DFT results

trigonal MgZn5S4Se2 (space group P3m1) ((0001) plane strained biaxially by +2%, remaining dimensions unchanged) was studied in r2SCAN meta-GGA, where its lowest optical phonon at the zone centre (negative if imaginary) equals 37.06 cm⁻¹, its mean electronic relative permittivity equals 5.389, its long-wavelength refractive index (mean over directions) equals 2.321 and its birefringence (extraordinary less ordinary index) equals -0.023. Within r²SCAN with HSE06 band edges, Sc3CoC4 on AlGaAs2(110) (remark: this method failed its lab check) is found to have an electron barrier of 0.59 eV and a hole barrier of 1.15 eV.